DFT results

## Si–B–Zr–O glass (21.1 at.% Si, 11.3 at.% B, 2.8 at.% Zr and 64.8 at.% O)
r²SCAN+rVV10 results
remark: a learned potential made the glass
average Born effective charge of B: 2.27 e
average Born effective charge of O: -1.65 e
average Born effective charge of Si: 3.29 e
average Born effective charge of Zr: 4.13 e

## Al–Si–Ca–O glass (15.4 at.% Al, 15.4 at.% Si, 7.7 at.% Ca and 61.5 at.% O)
r²SCAN+rVV10 results
remark: a learned potential made the glass
average Born effective charge of Al: 2.64 e
average Born effective charge of Ca: 2.38 e
average Born effective charge of O: -1.73 e
average Born effective charge of Si: 3.09 e

## amorphous Hf54Al23Sr23 oxide
r²SCAN+rVV10 results
remark: a learned potential made the glass
average Born effective charge of Al: 2.78 e
average Born effective charge of Hf: 4.61 e
average Born effective charge of O: -2.26 e
average Born effective charge of Sr: 2.58 e

## amorphous Ga45In36Sn11Zn8 oxide
r²SCAN+rVV10 results
remark: a learned potential made the glass
average Born effective charge of Ga: 2.96 e
average Born effective charge of In: 3.27 e
average Born effective charge of O: -2.06 e
average Born effective charge of Sn: 3.95 e
average Born effective charge of Zn: 2.17 e

## Zr–Si–Hf–O glass (23 at.% Zr, 8.7 at.% Si, 1.7 at.% Hf and 66.7 at.% O)
r²SCAN+rVV10 results
remark: a learned potential made the glass
average Born effective charge of Hf: 5.12 e
average Born effective charge of O: -2.34 e
average Born effective charge of Si: 3.62 e
average Born effective charge of Zr: 5.05 e

## Hf–Al–Zr–O glass (18.3 at.% Hf, 11.3 at.% Al, 5.6 at.% Zr and 64.8 at.% O)
r²SCAN+rVV10 results
remark: a learned potential made the glass
average Born effective charge of Al: 3.02 e
average Born effective charge of Hf: 4.85 e
average Born effective charge of O: -2.33 e
average Born effective charge of Zr: 4.99 e

## Ta–Bi–O glass (18.6 at.% Ta, 14 at.% Bi and 67.4 at.% O)
r²SCAN+rVV10 results
remark: a learned potential made the glass
average Born effective charge of Bi: 4.42 e
average Born effective charge of O: -2.59 e
average Born effective charge of Ta: 6.05 e

## In–Zn–Ga–Sn–O glass (26.4 at.% In, 8.7 at.% Zn, 3.7 at.% Ga, 2.5 at.% Sn and 58.8 at.% O)
r²SCAN+rVV10 results
remark: a learned potential made the glass
average Born effective charge of Ga: 2.93 e
average Born effective charge of In: 3.24 e
average Born effective charge of O: -2.12 e
average Born effective charge of Sn: 3.92 e
average Born effective charge of Zn: 2.16 e

## amorphous Si87Mg13 oxynitride with 58% N
r²SCAN+rVV10 results
remark: a learned potential made the glass
average Born effective charge of Mg: 2.09 e
average Born effective charge of N: -2.24 e
average Born effective charge of O: -1.91 e
average Born effective charge of Si: 3.21 e

## amorphous La2O3
r²SCAN+rVV10 results
remark: a learned potential made the glass
average Born effective charge of La: 4.03 e
average Born effective charge of O: -2.68 e

## Si–Ba–B–O–N glass (22.5 at.% Si, 13.2 at.% Ba, 6.8 at.% B, 35.6 at.% O and 21.9 at.% N)
r²SCAN+rVV10 results
remark: a learned potential made the glass
average Born effective charge of B: 1.75 e
average Born effective charge of Ba: 2.67 e
average Born effective charge of N: -2.18 e
average Born effective charge of O: -1.91 e
average Born effective charge of Si: 3.04 e

## GeSbTeSe glass (atomic ratio Ge:Sb:Te:Se = 40:26:14:20)
r²SCAN+rVV10 results
remark: a learned potential made the glass
average Born effective charge of Ge: 1.40 e
average Born effective charge of Sb: 0.68 e
average Born effective charge of Se: -2.27 e
average Born effective charge of Te: -1.81 e

## SbSeS glass (atomic ratio Sb:Se:S = 11:82:7)
r²SCAN+rVV10 results
remark: a learned potential made the glass
average Born effective charge of S: -0.67 e
average Born effective charge of Sb: 2.73 e
average Born effective charge of Se: -0.29 e

## Si–Zr–La–O–N glass (24.8 at.% Si, 7.1 at.% Zr, 5.6 at.% La, 43.1 at.% O and 19.4 at.% N)
r²SCAN+rVV10 results
remark: a learned potential made the glass
average Born effective charge of La: 4.12 e
average Born effective charge of N: -2.46 e
average Born effective charge of O: -2.09 e
average Born effective charge of Si: 3.30 e
average Born effective charge of Zr: 4.63 e

## B–Si–Ca–Al–O glass (13.1 at.% B, 12.3 at.% Si, 10.7 at.% Ca, 3.6 at.% Al and 60.3 at.% O)
r²SCAN+rVV10 results
remark: a learned potential made the glass
average Born effective charge of Al: 2.70 e
average Born effective charge of B: 2.16 e
average Born effective charge of Ca: 2.36 e
average Born effective charge of O: -1.67 e
average Born effective charge of Si: 3.13 e

## amorphous Si52B25Zr23 oxide
r²SCAN+rVV10 results
remark: a learned potential made the glass
average Born effective charge of B: 2.37 e
average Born effective charge of O: -1.82 e
average Born effective charge of Si: 3.43 e
average Born effective charge of Zr: 4.52 e

## amorphous Ge50Si20Se30
r²SCAN+rVV10 results
remark: a learned potential made the glass
average Born effective charge of Ge: 0.73 e
average Born effective charge of Se: -1.91 e
average Born effective charge of Si: 1.01 e

## Al–Zr–Ta–O glass (20.4 at.% Al, 14.2 at.% Zr, 1.8 at.% Ta and 63.6 at.% O)
r²SCAN+rVV10 results
remark: a learned potential made the glass
average Born effective charge of Al: 2.98 e
average Born effective charge of O: -2.19 e
average Born effective charge of Ta: 5.27 e
average Born effective charge of Zr: 4.84 e

## Al–Zn–P–O glass (24 at.% Al, 10.8 at.% Zn, 5.2 at.% P and 59.9 at.% O)
r²SCAN+rVV10 results
remark: a learned potential made the glass
average Born effective charge of Al: 2.73 e
average Born effective charge of O: -1.78 e
average Born effective charge of P: 3.52 e
average Born effective charge of Zn: 2.06 e